Computed values

Task: estimate the r2SCAN shifted to the HSE06 gap result for Gd3(SeO3)4F (space group P63mc).
Answer: long-wavelength index of refraction 1.78, ε_∞ 3.18, real refractive index (589 nm) 1.81, long-wavelength birefringence 0.002, birefringence at 589 nm 0.004 and Abbe number V_d 43

Task: estimate the r2SCAN+U shifted to the HSE06 gap result for K2TlNiF6 (space group R-3).
Answer: long-wavelength index of refraction 1.63, ε_∞ 2.67, real refractive index (589 nm) 1.73, long-wavelength birefringence 0.012, birefringence at 589 nm 0.078 and E_onset (direct absorption, α = 1/μm) 2.56 eV

Task: estimate the r2SCAN+rVV10 shifted to the HSE06 gap result for C24H28B2N4Ni (space group P-1).
Answer: long-wavelength index of refraction 1.75, ε_∞ 3.07, real refractive index (589 nm) 1.79, long-wavelength birefringence 0.183, birefringence at 589 nm 0.197 and Abbe number V_d 30

Q: What does r2SCAN shifted to the HSE06 gap give for K4As2O7 (space group C2/c)?
A: The long-wavelength index of refraction is 1.57, the ε_∞ is 2.46, the real refractive index (589 nm) is 1.58, the long-wavelength birefringence is 0.020, the birefringence at 589 nm is 0.020 and the Abbe number V_d is 53.

Q: What does r2SCAN+U shifted to the HSE06 gap give for MnTiV4O12 (space group C2)?
A: The long-wavelength index of refraction is 2.16, the ε_∞ is 4.67, the real refractive index (589 nm) is 2.32, the long-wavelength birefringence is 0.095, the birefringence at 589 nm is 0.119 and the E_onset (direct absorption, α = 1/μm) is 2.34 eV.

Q: What does r2SCAN shifted to the HSE06 gap give for RbKRe2O8 (space group C2/m)?
A: The long-wavelength index of refraction is 1.78, the ε_∞ is 3.17, the real refractive index (589 nm) is 1.81, the long-wavelength birefringence is 0.021, the birefringence at 589 nm is 0.023 and the Abbe number V_d is 33.

Task: estimate the r2SCAN shifted to the HSE06 gap result for Li2Pb3PaS6 (space group C2/m).
Answer: long-wavelength index of refraction 2.57, ε_∞ 6.61, real refractive index (589 nm) 2.72, long-wavelength birefringence 0.131, birefringence at 589 nm 0.171 and E_onset (direct absorption, α = 1/μm) 2.48 eV

Task: estimate the r2SCAN+rVV10 shifted to the HSE06 gap result for α-palladium dichloride.
Answer: long-wavelength index of refraction 2.20, ε_∞ 4.84, real refractive index (589 nm) 2.35, long-wavelength birefringence 0.530, birefringence at 589 nm 0.611 and E_onset (direct absorption, α = 1/μm) 2.84 eV
As measured, it has a refractive index of 2.145 (PdCl2 type, at 589 nm, least principal value).

Task: estimate the r2SCAN shifted to the HSE06 gap result for Ba3MgRuIrO9 (space group P-3m1).
Answer: long-wavelength index of refraction 2.84, ε_∞ 8.09, real refractive index (589 nm) 1.68, long-wavelength birefringence 0.935, birefringence at 589 nm 1.577 and E_onset (direct absorption, α = 1/μm) 1.44 eV

Task: estimate the r2SCAN+rVV10 shifted to the HSE06 gap result for CaYAgSe3 (space group P21/m).
Answer: long-wavelength index of refraction 2.62, ε_∞ 6.85, real refractive index (589 nm) 2.88, long-wavelength birefringence 0.032, birefringence at 589 nm 0.078 and E_onset (direct absorption, α = 1/μm) 2.19 eV

Task: estimate the r2SCAN+rVV10 shifted to the HSE06 gap result for Cs2Se3 (space group Cmc21).
Answer: long-wavelength index of refraction 2.22, ε_∞ 4.91, real refractive index (589 nm) 2.52, long-wavelength birefringence 0.498, birefringence at 589 nm 0.937 and E_onset (direct absorption, α = 1/μm) 1.77 eV

Q: What does r2SCAN shifted to the HSE06 gap give for CaP7 (space group P21/c)?
A: The long-wavelength index of refraction is 3.18, the ε_∞ is 10.1, the real refractive index (589 nm) is 3.92, the long-wavelength birefringence is 0.371, the birefringence at 589 nm is 0.795 and the E_onset (direct absorption, α = 1/μm) is 1.98 eV.

Q: What does r2SCAN shifted to the HSE06 gap give for LiCu3TiS4 (space group P-43m)?
A: The long-wavelength index of refraction is 2.51, the ε_∞ is 6.30, the real refractive index (589 nm) is 2.73, the Abbe number V_d is 7.7, the E_onset (direct absorption, α = 1/μm) is 3.05 eV and the theoretical E_onset − E_g is 0.47 eV.

Task: estimate the r2SCAN shifted to the HSE06 gap result for scheelite thulium orthovanadate.
Answer: long-wavelength index of refraction 2.18, ε_∞ 4.77, real refractive index (589 nm) 2.25, long-wavelength birefringence 0.130, birefringence at 589 nm 0.145 and Abbe number V_d 24

Task: estimate the r2SCAN+U shifted to the HSE06 gap result for Sr8V6O19 (space group C2).
Answer: long-wavelength index of refraction 2.34, ε_∞ 5.50, real refractive index (589 nm) 2.75, long-wavelength birefringence 0.095, birefringence at 589 nm 1.292 and E_onset (direct absorption, α = 1/μm) 1.87 eV

Task: estimate the r2SCAN+rVV10 shifted to the HSE06 gap result for SrTcCl6 (space group R-3).
Answer: long-wavelength index of refraction 1.97, ε_∞ 3.87, real refractive index (589 nm) 2.05, long-wavelength birefringence 0.004, birefringence at 589 nm 0.007 and Abbe number V_d 14

Q: What does r2SCAN shifted to the HSE06 gap give for La2OSeF2 (space group P63/m)?
A: The long-wavelength index of refraction is 2.11, the ε_∞ is 4.44, the real refractive index (589 nm) is 2.18, the long-wavelength birefringence is 0.085, the birefringence at 589 nm is 0.105 and the Abbe number V_d is 20.

Task: estimate the r2SCAN shifted to the HSE06 gap result for Nb2RuPdSn2 (space group I-42d).
Answer: long-wavelength index of refraction 4.60, ε_∞ 21.1, real refractive index (589 nm) 6.52, long-wavelength birefringence 0.005, birefringence at 589 nm 0.026 and E_onset (direct absorption, α = 1/μm) 1.53 eV

Task: estimate the r2SCAN+rVV10 shifted to the HSE06 gap result for KSr2Cd2Sb3 (space group Pnma).
Answer: long-wavelength index of refraction 3.30, ε_∞ 10.9, real refractive index (589 nm) 3.94, long-wavelength birefringence 0.074, birefringence at 589 nm 0.099 and E_onset (direct absorption, α = 1/μm) 1.09 eV

Q: What does r2SCAN+rVV10 shifted to the HSE06 gap give for fibrous red elemental phosphorus (space group P-1)?
A: The long-wavelength index of refraction is 2.93, the ε_∞ is 8.61, the real refractive index (589 nm) is 3.25, the long-wavelength birefringence is 0.366, the birefringence at 589 nm is 0.494 and the E_onset (direct absorption, α = 1/μm) is 2.51 eV.
As measured, P (black phosphorus, Cmce) has a size of the birefringence of 0.245 (at 520 nm). As measured, P (white, I-43m) has a refractive index of 2.144 (at 589 nm, 298 K).

Q: What does r2SCAN+rVV10 shifted to the HSE06 gap give for Na3La2CeTe6 (space group C2/m)?
A: The long-wavelength index of refraction is 2.41, the ε_∞ is 5.81, the real refractive index (589 nm) is 2.58, the long-wavelength birefringence is 0.117, the birefringence at 589 nm is 0.155 and the E_onset (direct absorption, α = 1/μm) is 3.21 eV.

Task: estimate the r2SCAN shifted to the HSE06 gap result for Sr3P2S8 (space group P-3m1).
Answer: long-wavelength index of refraction 2.22, ε_∞ 4.92, real refractive index (589 nm) 2.31, long-wavelength birefringence 0.042, birefringence at 589 nm 0.041 and E_onset (direct absorption, α = 1/μm) 3.63 eV

Task: estimate the r2SCAN+rVV10 shifted to the HSE06 gap result for Ag(NH3)I (space group P21/m).
Answer: long-wavelength index of refraction 2.01, ε_∞ 4.05, real refractive index (589 nm) 2.08, long-wavelength birefringence 0.116, birefringence at 589 nm 0.141 and Abbe number V_d 20

Q: What does r2SCAN shifted to the HSE06 gap give for Na3Y3TcO8 (space group R-3m)?
A: The long-wavelength index of refraction is 1.86, the ε_∞ is 3.45, the real refractive index (589 nm) is 1.89, the long-wavelength birefringence is 0.140, the birefringence at 589 nm is 0.154 and the Abbe number V_d is 33.

Task: estimate the r2SCAN+rVV10 shifted to the HSE06 gap result for Rb2PbHg2Se4 (space group C2/m).
Answer: long-wavelength index of refraction 2.64, ε_∞ 6.94, real refractive index (589 nm) 3.20, long-wavelength birefringence 0.166, birefringence at 589 nm 0.350 and E_onset (direct absorption, α = 1/μm) 2.09 eV

Q: What does r2SCAN shifted to the HSE06 gap give for CuRhGeS4 (space group Imma)?
A: The long-wavelength index of refraction is 3.38, the ε_∞ is 11.4, the real refractive index (589 nm) is 4.09, the long-wavelength birefringence is 0.029, the birefringence at 589 nm is 0.282 and the E_onset (direct absorption, α = 1/μm) is 1.36 eV.

Task: estimate the r2SCAN shifted to the HSE06 gap result for Sr2TmTaO6 (space group P21/c).
Answer: long-wavelength index of refraction 1.95, ε_∞ 3.82, real refractive index (589 nm) 1.99, long-wavelength birefringence 0.009, birefringence at 589 nm 0.010 and Abbe number V_d 39

Q: What does r2SCAN+rVV10 shifted to the HSE06 gap give for C3H7N9O (space group P21/c)?
A: The long-wavelength index of refraction is 1.76, the ε_∞ is 3.08, the real refractive index (589 nm) is 1.80, the long-wavelength birefringence is 0.441, the birefringence at 589 nm is 0.510 and the Abbe number V_d is 20.

Q: What does r2SCAN+rVV10 shifted to the HSE06 gap give for CsRbPbBr4 (space group I4mm)?
A: The long-wavelength index of refraction is 1.88, the ε_∞ is 3.55, the real refractive index (589 nm) is 2.00, the long-wavelength birefringence is 0.067, the birefringence at 589 nm is 0.136 and the Abbe number V_d is 7.6.

Q: What does r2SCAN+rVV10 shifted to the HSE06 gap give for RbAgAu2S2 (space group C2/m)?
A: The long-wavelength index of refraction is 2.43, the ε_∞ is 5.88, the real refractive index (589 nm) is 2.64, the long-wavelength birefringence is 0.233, the birefringence at 589 nm is 0.343 and the E_onset (direct absorption, α = 1/μm) is 2.60 eV.

Q: What does r2SCAN+rVV10 shifted to the HSE06 gap give for Al2Se5 (space group C2/m)?
A: The long-wavelength index of refraction is 2.90, the ε_∞ is 8.40, the real refractive index (589 nm) is 3.36, the long-wavelength birefringence is 0.974, the birefringence at 589 nm is 1.591 and the E_onset (direct absorption, α = 1/μm) is 2.57 eV.

Q: What does r2SCAN+U shifted to the HSE06 gap give for Fr2Li2CoO4 (space group P-1)?
A: The long-wavelength index of refraction is 1.91, the ε_∞ is 3.63, the real refractive index (589 nm) is 1.98, the long-wavelength birefringence is 0.070, the birefringence at 589 nm is 0.088 and the Abbe number V_d is 14.